First-principles data

We ran PBEsol+DMFT on CrGa [P2$_{1}$3, #198] (remark: not the ground state) and found that its electronic specific heat coefficient is 17.050 mJ/(mol K²).